DFT results

orthorhombic CdBi2 (Pnnm) by r2SCAN -> unit cell volume 187.0 Å³, number of formula units Z 2, volume per atom 31.16 Å³
orthorhombic Cs2TlBr3 (Immm) by PET-OMat-S (machine-learned potential) -> unit cell volume 556.1 Å³, number of formula units Z 2, volume per atom 46.34 Å³
monoclinic InAl4Sb2P3 (Cm) by MS-B86bl -> unit cell volume 502.3 Å³, number of formula units Z 2
orthorhombic CaLaCu4 (Immm) by r2SCAN -> unit-cell volume 240.6 Å³, number of formula units Z 2